First-principles data

Crystal  Symmetry  Method  Volume of the conventional unit cell [Å³]  Number of formula units Z
MnInSi  Pnma  r2SCAN  179.5  4